According to hybrid DFT (HSE06), GaAg2SrSi [C2] has a unit cell volume (10 atoms) of 216.5 Å³ and a volume per atom of 21.65 Å³.
According to DFT (PBE), Pb2ScTaO6 [P4/mmm] has a unit cell volume (Z = 1) of 137.9 Å³.
According to DFT (r2SCAN), CoFe3V [P2_1/m] has a unit cell volume (10 atoms) of 119.0 Å³.
According to DFT (PBEsol), CuV3 [Cmmm] has a unit cell volume (Z = 2) of 100.0 Å³.
According to DFT (r2SCAN), Pd2NiCo2Si10 [Immm] has a unit cell volume of 414.4 Å³ and a number of formula units Z of 2.
At the PET-OMat-S (machine-learned potential) level, HoCo2Si2 [I4/mmm] shows a unit cell volume (10 atoms) of 145.3 Å³.
At the DFT (r2SCAN) level, MoNaKO4 [C2/m] shows a unit cell volume of 455.3 Å³, a number of atoms in the cell of 28 and a volume per atom of 16.26 Å³.
At the DFT (PBE) level, SiGeO4 [Pmn2_1] shows a unit cell volume of 106.6 Å³ and a number of formula units Z of 2.
At the AM05 level, Cd2SrSb2 [P-3m1] shows a unit cell volume of 149.3 Å³, a number of formula units Z of 1 and a volume per atom of 29.87 Å³.
According to DFT (PBE), Fe4HoCaGe4 [P4/mmm] has a unit cell volume of 163.4 Å³, a number of formula units Z of 1 and a volume per atom of 16.34 Å³.
According to BEEF-vdW, Pb3MgS4 [R-3m] has a unit cell volume (hexagonal axes, Z = 3) of 604.9 Å³.
At the DFT (r2SCAN) level, cubic cadmium indium sulfide shows a unit cell volume (56 atoms) of 1301 Å³.
According to HSEsol, Sr2MnHgO2Se2 [Cm] has a unit cell volume of 348.3 Å³ and a number of atoms in the cell of 16.
At the DFT (PBEsol) level, Bi3Y4PS4 [I-42m] shows a unit cell volume of 554.8 Å³, a number of formula units Z of 2 and a volume per atom of 23.12 Å³.
At the DFT-LDA level, Mg3HgS4 [P-43m] shows a unit cell volume of 179.9 Å³, a number of formula units Z of 1 and a volume per atom of 22.49 Å³.
At the DFT (r2SCAN) level, Al5P3As2 [I-4m2] shows a unit cell volume (20 atoms) of 428.0 Å³.
At the PET-OMAD-S (machine-learned potential) level, Mo2Sc2C3 [P-1] shows a unit cell volume of 87.99 Å³, a number of formula units Z of 1 and a volume per atom of 12.57 Å³.
At the SevenNet-l3i5 (machine-learned potential) level, SiC (silicon carbide) [P3m1] shows a unit cell volume (6 atoms) of 65.71 Å³.
At the DFT (PBEsol) level, SnPbMg2S4 [Cmmm] shows a unit cell volume (Z = 2) of 345.1 Å³.
At the DFT (r2SCAN) level, RhMg2 [I4/mmm] shows a unit cell volume (6 atoms) of 100.8 Å³ and a volume per atom of 16.80 Å³.
At the r2SCAN+rVV10 level, Bi2AgScNa2 [P-4m2] shows a unit cell volume (Z = 1) of 172.9 Å³.
At the r2SCAN+rVV10 level, ZrP2O7 [Pnnm] shows a unit cell volume of 312.5 Å³ and a number of formula units Z of 2.
According to OFR2, wolframite-type GaTaO4 [P2/c] has a unit cell volume (12 atoms) of 127.5 Å³ and a volume per atom of 10.62 Å³.
At the DFT (r2SCAN) level, AlRhPt2 [Cmmm] shows a unit cell volume (Z = 2) of 115.1 Å³.